First-principles data

1. RuCoGeSi (space group P21): PBEsol unit cell volume 100.1 Å³, number of formula units Z 2
2. Fe4Co8Ga3Si (space group R-3m, no. 166): r2SCAN cell volume (hexagonal axes, 48 atoms) 541.4 Å³
3. Al7P2Bi3Sb2 (space group R3m, no. 160): PBEsol unit-cell volume (hexagonal axes) 1159 Å³, number of atoms in the cell 42, volume per atom 27.58 Å³
4. TiTa2RhAl8 (space group Pmm2, no. 25): PBEsol unit cell volume 183.8 Å³, number of atoms in the cell 12
5. InHfSb (space group P4/nmm): PET-OMat-S (machine-learned potential) volume of the conventional unit cell (Z = 2) 147.5 Å³
6. hexagonal Laves phase NbFe2: r2SCAN unit-cell volume (12 atoms) 164.6 Å³
7. FePd2Cu (space group P4/mmm): EAM (force field) volume of the conventional unit cell (4 atoms) 53.62 Å³
8. NaLiMgSiTe4 (space group P21/m): HSE06 volume of the conventional unit cell 533.0 Å³, number of atoms in the cell 16
9. Hf2Zr2Co4ZnCd (space group C2, no. 5): HSE06 conventional cell volume 321.2 Å³, number of formula units Z 2
10. MnPt4 (space group I4/m): PBEsol unit cell volume (Z = 2) 147.0 Å³
11. Cu2NiI6O18 (space group P-1, no. 2): PBE+U unit cell volume (Z = 1) 514.9 Å³
12. Pb2ZnI6 (space group P3m1): rev-vdW-DF2 unit cell volume 347.3 Å³, number of formula units Z 1, volume per atom 38.58 Å³
13. CaB6 (space group Pm-3m, no. 221): SCAN unit cell volume 70.28 Å³, number of atoms in the cell 7
14. Gd3Si2 (space group P4/mbm): r2SCAN unit cell volume 243.6 Å³, number of formula units Z 2
15. L12 ScGa3 (space group Pm-3m): LDA unit-cell volume 63.80 Å³, number of formula units Z 1
16. CsThS2F (space group P21/m, no. 11): PBEsol volume of the conventional unit cell (10 atoms) 307.0 Å³